Simulation summary

Q: What does DFT (r2SCAN) give for CoV2S4 [C2/m]?
A: The dNN(V–S) is 2.34 Å and the dNN(Co–S) is 2.38 Å.

Task: estimate the r2SCAN+rVV10 result for C16H26B2N2O8 [P1, #1].
Answer: dNN(H–O) 0.99 Å, dNN(H–N) 1.03 Å, dNN(C–H) 1.08 Å, dNN(C–O) 1.25 Å, dNN(B–O) 1.36 Å and NN C–C separation 1.39 Å